Compound  Symmetry  System  Functional  Result
CuRu3  P4/mmm  -  DFT-PBE  elastic stiffness constant C13 197.4 GPa; elastic stiffness constant C33 304.2 GPa; elastic stiffness constant C44 163.8 GPa; VRH Poisson's ratio 0.288; longitudinal sound velocity vl (polycrystalline) 6.000 km s⁻¹; speed of sound (shear waves, polycrystal) 3.272 km s⁻¹
K2Ti4F13  I4mm  -  r²SCAN+U  maximum local magnetic moment 1.16 μB; saturation magnetisation μ_0M_s 0.00 T; energy of the lowest non-ferromagnetic order relative to the ferromagnetic state -12.4 meV per magnetic atom
Al3P2Sb  Imm2  -  DFT-PBEsol  theoretical density 3.178 g/cm³; average nearest-neighbor distance 2.414 Å; lattice parameter along the a axis 4.026 Å; b lattice parameter 12.07 Å; c lattice constant 5.689 Å; Sb-site bond length averaged over the 4 nearest neighbours 2.630 Å
Er2PdSn6  Cmmm  -  DFT (r2SCAN)  cell volume per atom 24.6 Å³ per atom
SbAs3Se6  P21  -  hybrid DFT (HSE06)  calculated lowest direct bandgap 1.41 eV
CuAgAl2S4  I-4  -  DFT-PBEsol  hole eff. mass (directional harmonic avg.) 0.753 m₀; polycrystalline shear modulus in the Voigt-Reuss-Hill approximation 27.72 GPa; polycrystalline Young's modulus (Hill) 74.80 GPa; maximum zone-centre phonon frequency ω_max of the modelled cell 446.8 1/cm; enthalpy of mixing ΔH_mix from the I-42d end members CuAlS2 and AgAlS2 10.36 meV atom⁻¹; VRH Poisson's ratio 0.349
Ra2MgUO6  R-3m  -  DFT (r2SCAN)  theoretical density 8.40 g/cm³; energy above the convex hull of competing phases 42 meV atom⁻¹; cohesive energy of the solid 5.91 eV/atom
BaCoMnOS2  P2_1/m  transition: Néel  r²SCAN fit to orders, mean field  mean-field T_N from exchange constants fitted to magnetic orderings 836 K
TlBaSe2  I-42m  -  r²SCAN+rVV10  ΔHf -1.36 eV/atom
Pb2FeO3Br  P4/nmm  -  r²SCAN+U+rVV10  theoretical density 8.35 g/cm³
V3Ni3Sb2Te  P3m1  -  DFT (r2SCAN)  maximum local magnetic moment 2.22 μB; saturation magnetisation μ_0M_s 0.53 T; absolute value of the spin polarization at EF 100 %; energy of the lowest non-ferromagnetic order relative to the ferromagnetic state 8 meV per magnetic atom
NaLiBe2N2  I4/mcm  -  hybrid DFT (HSE06)  net magnetic moment μ 0.00 μ_B/atom